{"compound": "cubic SiC2P4", "space_group": "Pn-3m", "method": "r²SCAN+SOC", "volume of the conventional unit cell (Z = 2) [Å³]": 695.4}
{"compound": "tetragonal CeRhGeN", "space_group": "P4/nmm", "method": "r²SCAN", "volume of the conventional unit cell (Z = 2) [Å³]": 137.9}
{"compound": "monoclinic AlGaS2Te", "space_group": "Cc", "method": "HSE", "unit-cell volume [Å³]": 518.9, "number of atoms in the cell": 20}
{"compound": "tetragonal Sr2MnPt3Sn4", "space_group": "P-4m2", "method": "r²SCAN", "cell volume (10 atoms) [Å³]": 233.8}
{"compound": "tetragonal LaMnNP", "space_group": "P4/nmm", "method": "r²SCAN", "remark": "doubtful", "cell volume V [Å³]": 119.9, "number of atoms in the cell": 8}
{"compound": "orthorhombic Mn3NiSb3", "space_group": "Pnma", "method": "r²SCAN", "cell volume V [Å³]": 530.6, "number of atoms in the cell": 28}
{"compound": "Cu3SbSe3", "space_group": "Pnma", "method": "r²SCAN+D3", "cell volume [Å³]": 565.3, "number of formula units Z": 4}
{"compound": "monoclinic Ti6NiPd5", "space_group": "C2/m", "method": "r²SCAN", "conventional cell volume (Z = 2) [Å³]": 361.9}
{"compound": "Na7Al2Sb5", "space_group": "P21/m", "method": "r²SCAN+rVV10", "unit cell volume [Å³]": 744.2, "number of formula units Z": 2, "volume per atom [Å³]": 26.58}
{"compound": "monoclinic KBaYS3", "space_group": "C2/m", "method": "r²SCAN", "unit cell volume (Z = 4) [Å³]": 676.6}
{"compound": "triclinic Sr(NO2)2", "space_group": "P-1", "method": "HSE", "volume of the conventional unit cell (Z = 1) [Å³]": 122.1}
{"compound": "cubic BaAlBr6", "space_group": "Fm-3m", "method": "MS-B86bl", "conventional cell volume (Z = 4) [Å³]": 1518, "volume per atom [Å³]": 47.43}
{"compound": "rhombohedral CdCN2 (cadmium carbodiimide)", "space_group": "R-3m", "method": "GGA-PBEsol", "cell volume V (hexagonal axes, Z = 3) [Å³]": 156.2}
{"compound": "CH3O3PPb", "space_group": "R-3", "method": "r²SCAN+rVV10", "cell volume V (hexagonal axes) [Å³]": 2270, "number of formula units Z": 18}
{"compound": "rhombohedral ordered ZnTe0.25Se0.75", "space_group": "R3m", "method": "HSE", "cell volume V (hexagonal axes, 24 atoms) [Å³]": 590.2, "volume per atom [Å³]": 24.59}
{"compound": "triclinic KCa2(HPO4)(H2PO4)3·2H2O", "space_group": "P1", "method": "r²SCAN", "cell volume (Z = 1) [Å³]": 380.2}
{"compound": "rhombohedral AuSbO2", "space_group": "R-3m", "method": "AM05", "unit-cell volume (hexagonal axes) [Å³]": 192.7, "number of formula units Z": 3, "volume per atom [Å³]": 16.06}
{"compound": "AgPdO2", "space_group": "P2/m", "method": "r²SCAN", "unit cell volume (Z = 2) [Å³]": 105.6}
{"compound": "B1 scandium(III) nitride", "method": "LDA", "volume of the unit cell (Z = 4) [Å³]": 87.00}
{"compound": "tetragonal SrCaTi2O6", "space_group": "I-42m", "method": "GGA-PBEsol", "cell volume [Å³]": 228.3, "number of formula units Z": 2}
{"compound": "GeScBiTe4", "space_group": "F222", "method": "PET-OMat-S (machine-learned potential)", "volume of the unit cell (Z = 4) [Å³]": 902.9, "volume per atom [Å³]": 32.24}
{"compound": "orthorhombic ordered Hf1.5Zr0.5CN", "space_group": "Cmmm", "method": "LDA", "unit-cell volume [Å³]": 187.0, "number of atoms in the cell": 16}
{"compound": "trigonal HfSSe", "space_group": "P3m1", "method": "PBE+D3(BJ)", "unit-cell volume (3 atoms) [Å³]": 68.89}
{"compound": "monoclinic ordered K0.5Na0.5InI2", "space_group": "P2/m", "method": "r²SCAN", "volume of the conventional unit cell [Å³]": 330.4, "number of atoms in the cell": 8}
{"compound": "cerussite (PbCO3)", "space_group": "Pnma", "method": "GGA-PBE", "unit-cell volume [Å³]": 282.6, "number of formula units Z": 4, "volume per atom [Å³]": 14.13}
{"compound": "tetragonal Y2NiIn", "space_group": "P4/mmm", "method": "MACE-MPA-0 (machine-learned potential)", "conventional cell volume (4 atoms) [Å³]": 92.30}
{"compound": "Cu3PSe4", "space_group": "I-42m", "method": "vdW-DF3-opt1", "unit-cell volume [Å³]": 324.4, "number of formula units Z": 2}
{"compound": "ScMnGe", "space_group": "P-62m", "method": "HISS", "volume of the conventional unit cell [Å³]": 164.4, "number of atoms in the cell": 9, "volume per atom [Å³]": 18.27}
{"compound": "tetragonal MoPt", "space_group": "P4/mmm", "method": "HSE", "volume of the unit cell (Z = 1) [Å³]": 29.87}
{"compound": "cubic Rb3NbTe4", "space_group": "I-43m", "method": "HSE", "volume of the unit cell [Å³]": 707.1, "number of atoms in the cell": 16}
{"compound": "tetragonal Cs2Se (dicesium selenide)", "space_group": "P42/mnm", "method": "GGA-PBE", "cell volume [Å³]": 373.1, "number of formula units Z": 2, "volume per atom [Å³]": 62.18}
{"compound": "hexagonal RuNbCN", "space_group": "P-6m2", "method": "WC", "unit cell volume (4 atoms) [Å³]": 48.05}